{"formula": "Cu3CoSc4", "sg": "P4/mmm, tetragonal", "xc": "PBEsol+DMFT", "Sommerfeld coefficient [mJ/(mol K²)]": 19.456}
{"formula": "NiCaO3", "sg": "I4/mcm, tetragonal", "xc": "PBEsol+DMFT", "Sommerfeld coefficient [mJ/(mol K²)]": 0.310}
{"formula": "CuAl2-type NiTa2", "sg": "I4/mcm, tetragonal", "xc": "PBEsol+DMFT", "Sommerfeld coefficient [mJ/(mol K²)]": 8.160}
{"formula": "Ti2VSe6", "sg": "C2/m", "xc": "PBEsol+DMFT", "Sommerfeld coefficient [mJ/(mol K²)]": 26.748}